r2SCAN gives AgCrHfS4 (No. 3) an energy separation to the next valence band of the same spin of 0.02 eV.

r2SCAN+U+rVV10 gives ZrVCl6 (No. 163) an energy separation to the next valence band of the same spin of 0.00 eV.

r2SCAN gives Li2Hg(HF2)F4 (No. 12) an energy separation to the next valence band of the same spin of 0.88 eV.

r2SCAN+rVV10 gives Rb2Gd2TeS3 (No. 156) an energy separation to the next valence band of the same spin of 0.00 eV.

r2SCAN+U predicts that Ti2VO2(PO4)2 (No. 14) has an energy separation to the next valence band of the same spin of 0.08 eV.

r2SCAN+U+rVV10 gives RbCrSnCl6 (No. 149) an energy separation to the next valence band of the same spin of 0.06 eV.

r2SCAN+U predicts that CsK2CeI6 (No. 146) has an energy separation to the next valence band of the same spin of 0.64 eV and a ΔE to VB top of opposite spin of 0.65 eV.

r2SCAN gives Ba3Rh2O9 (No. 167) an energy separation to the next valence band of the same spin of 0.00 eV.

r2SCAN+U predicts that FeInF6 (No. 163) has an energy separation to the next valence band of the same spin of 0.00 eV.